Computed values

| crystal | symmetry | method | permittivity at 633 nm (ε1) | permittivity at 633 nm (ε2) |
|---|---|---|---|---|
| BaAu2ZnIn intermetallic | I-4m2, #119 | r²SCAN | -9.6 | 18 |
| BiInSe2 (bismuth indium selenide) | R-3m, #166 | r2SCAN+rVV10 | -2.9 | 47 |
| LaAgZnAl2 intermetallic | I-4m2, #119 | r²SCAN | 3.0 | 18 |
| Rh2B (rhodium boride) | Fdd2, #43 | r²SCAN | -7.3 | 23 |
| TiV3W2 | P-3m1 | r²SCAN | 3.7 | 33 |
| TaRh2Zn intermetallic | I4/mmm, #139 | r²SCAN | 8.2 | 17 |
| MgHfCoRh | F-43m | r²SCAN | 1.3 | 21 |
| CaAg9Bi2 | R-3m | r²SCAN | -16 | 14 |
| BaCuSn4 intermetallic | Cmcm, #63 | r²SCAN | -15 | 20 |
| BaLaPtTe3 (barium lanthanum platinum telluride) | Cmcm, #63 | r2SCAN+rVV10 | 9.2 | 2.7 |
| Sr2Pt4AuGe3 (strontium platinum gold germanide) | P-4m2, #115 | r²SCAN | -6.0 | 12 |
| Co2ZnAl intermetallic | P4/mmm, #123 | r²SCAN | -4.1 | 16 |
| Ba3Pd2Ga3 | Cmcm | r²SCAN | -4.7 | 11 |
| Li4RhIn intermetallic | P2_1/m, #11 | r²SCAN | -9.4 | 14 |
| AuY6Se2S3 | C2/m, #12 | r²SCAN | -6.0 | 11 |
| Sc2Pd intermetallic | Pnma, #62 | r²SCAN | -2.5 | 15 |
| YNiP (yttrium nickel phosphide) | P-6m2, #187 | r²SCAN | -3.1 | 11 |
| Hf2TiNi3 intermetallic | Pmmn, #59 | r²SCAN | 1.8 | 20 |
| Hf2VRu5B2 (hafnium vanadium ruthenium boride) | P4/mbm, #127 | r²SCAN | 14 | 34 |
| LaCu2Sn2 intermetallic | C2/m, #12 | r²SCAN | 3.9 | 21 |
| InCr2S4 (indium chromium sulfide) | Fd-3m, #227 | r²SCAN | 6.7 | 2.4 |
| Mg3In3Ga2 intermetallic | C2/m, #12 | r²SCAN | -39 | 19 |
| V2PdPt intermetallic | Cmmm, #65 | r²SCAN | 7.4 | 33 |
| Sc4ON3 | Pm-3m, #221 | r²SCAN | 1.2 | 0.67 |